Computed values

Task: estimate the r2SCAN result for triclinic Cu8Au2Ga (P-1).
Answer: E_f -0.05 eV/atom

Q: What does r2SCAN give for hexagonal Nb12BeAl4SiC6 (P-6)?
A: The E_f is -0.55 eV/atom.

Task: estimate the r2SCAN result for K4(H3PO4)(HSO4)2(SO4) (P1).
Answer: E_f -1.75 eV/atom

Q: What does vdW-DF-cx give for tetragonal VRuMn2 (P4/mmm) (remark: not the ground state; doubtful: it includes the strain energy of another functional's geometry)?
A: The E_f is 0.01 eV/atom.

Q: What does PET-MAD-S 1.6 (machine-learned potential) give for monoclinic Au8Zn2Tl (C2/m) (remark: doubtful: it relaxed to a cell whose proportions differ from the given one's by over 8%)?
A: The E_f is -0.07 eV/atom.

Task: estimate the r2SCAN result for tetragonal Li2RaSe2 (I4/mmm).
Answer: E_f -1.75 eV/atom

Task: estimate the SOGGA11 result for triclinic ordered MgZn0.75Hg0.25As (P1).
Answer: E_f -0.46 eV/atom

Task: estimate the r2SCAN result for Ta3Co7FeAl (P3m1).
Answer: E_f -0.16 eV/atom

Task: estimate the r2SCAN result for Ti6O9(BO3)N (P-6).
Answer: E_f -2.97 eV/atom

Task: estimate the r²SCAN+rVV10 result for orthorhombic FrNa2BS3 (Pmmn).
Answer: E_f -1.17 eV/atom

Task: estimate the PET-MAD-S 1.6 (machine-learned potential) result for rhombohedral ZnSnBr6 (R-3).
Answer: E_f -0.88 eV/atom

Task: estimate the r²SCAN+rVV10 result for orthorhombic RhSe (Cmcm).
Answer: E_f -0.26 eV/atom